DFT results

| compound | symmetry | method | result |
|---|---|---|---|
| tetragonal La2FeGaC | #123 | PBEsol | volume of the conventional unit cell 101.9 Å³; number of atoms in the cell 5; volume per atom 20.38 Å³ |
| tetragonal HfZr2TiO8 | #121 | PBEsol | volume of the conventional unit cell 259.9 Å³; number of formula units Z 2 |
| tetragonal Zr3Pd5 | #123 | PBEsol | volume of the conventional unit cell 137.0 Å³; number of formula units Z 1 |
| BaHCl2 | P2/m | r²SCAN | volume of the conventional unit cell 199.8 Å³; number of formula units Z 2 |
| tetragonal LiHgPS4 | #82 | optB86b-vdW | volume of the conventional unit cell 324.1 Å³; number of formula units Z 2 |
| chalcopyrite ZnGeSb2 | - | HSE06 | volume of the conventional unit cell 457.9 Å³; number of formula units Z 4; volume per atom 28.62 Å³ |
| rhombohedral SnP2S6 | #146 | r²SCAN+rVV10 | volume of the conventional unit cell (hexagonal axes, 27 atoms) 610.7 Å³ |
| hexagonal NaCo2AuO4 | #187 | r²SCAN+U | volume of the conventional unit cell (Z = 1) 81.92 Å³ |
| monoclinic Li4CoFe3O8 | #5 | r²SCAN+U | volume of the conventional unit cell 366.4 Å³; number of formula units Z 2 |
| orthorhombic rubidium tin iodide | #62 | r²SCAN | volume of the conventional unit cell 897.0 Å³; number of formula units Z 4 |
| CuZnPtO4 | Imma | r²SCAN | volume of the conventional unit cell (28 atoms) 310.8 Å³ |
| cubic RbRaF6 | #200 | HSE06 | volume of the conventional unit cell (Z = 1) 144.7 Å³ |